| formula | symmetry | functional | calculated bandgap energy [eV] |
|---|---|---|---|
| K2PtCl6-type rubidium hexachlorozirconate | - | hybrid DFT (HSE06) | 4.90 |
| LiMnSb | F-43m | hybrid DFT (HSE06) | 1.47 |
| NbYN2 | P63/mmc | DFT (PBE) | 0.00 |
| CoCuO3 | R32 | r2SCANh | 1.39 |
| Mn2Fe2Si | P212121 | DFT (r2SCAN) | 0.00 |
| lunar caustic | R-3c | DFT (PBE) | 1.65 |
| Ta2Ca3Na2O9 | R32 | DFT (r2SCAN) | 4.23 |
| Zn2MgS2Te | P3m1 | hybrid DFT (HSE06) | 1.51 |
| HfPbO4 | I41/a | an optimally tuned hybrid with spin-orbit coupling | 3.45 |
| Ti3NbSi4 | Pm | DFT (PBE) | 0.00 |
| CsMnBi | P4/nmm | hybrid DFT (HSE06) | 1.27 |
| vanadium(II) sulfide | Cmcm | r2SCAN+D4 | 1.10 |